When Ni3SnC (Pm-3m) is calculated with DFT (r2SCAN), the total magnetic moment is 0.00 μB per formula unit.
When Ag2CrInO4 (C2/m) is calculated with HISS (remark: not the ground state), the total magnetic moment is 0.00 μB per formula unit.
We ran hybrid DFT (HSE06) on MnPtSb (F-43m) and found that its total magnetic moment is 4.28 μB per formula unit.
We ran DFT (r2SCAN) on Ti2Cr6C4AsP3 (Cm) (remark: doubtful; another spin order may be lower) and found that its total magnetic moment is 7.51 μB per formula unit.
We ran hybrid DFT (HSE06) on CuCd2GaS4 (Cm) and found that its total magnetic moment is 0.00 μB per formula unit.
We ran PBEsol+U on Ca3HfMn2O9 (P-3m1) and found that its total magnetic moment is 0.00 μB per formula unit.
We ran optB86b-vdW on Cr2CoPb (Fm-3m) (remark: another spin order may be lower) and found that its total magnetic moment is 7.13 μB per formula unit.
We ran DFT (r2SCAN) on YAl2 (yttrium dialuminide) (P6/mmm) and found that its total magnetic moment is 0.00 μB per formula unit.
We ran DFT (r2SCAN) on Li2EuGeSe3S (Cm) and found that its total magnetic moment is 0.00 μB per formula unit.
When LiNi5Si3 (P63/mcm) is calculated with DFT (r2SCAN), the total magnetic moment is 0.00 μB per formula unit.
When cubic barium fluoride (Fm-3m) is calculated with DFT (r2SCAN), the total magnetic moment is 0.00 μB per formula unit.
We ran DFT (r2SCAN) on Ti19N20 (I4/m) and found that its total magnetic moment is 0.00 μB per formula unit.
When Co6ZnIn5 (Cmmm) is calculated with DFT (r2SCAN), the total magnetic moment is 0.00 μB per formula unit.
We ran r2SCAN+U on Cu2Pa4O11 (C2221) and found that its total magnetic moment is 0.00 μB per formula unit.
When W4Mn3Cr5Ge2Si2 (Fmm2) is calculated with HSEsol (remark: another spin order may be lower), the total magnetic moment is 14.85 μB per formula unit.
When Li2LaNiO4 (I-42m) is calculated with r2SCAN+U, the total magnetic moment is 3.00 μB per formula unit.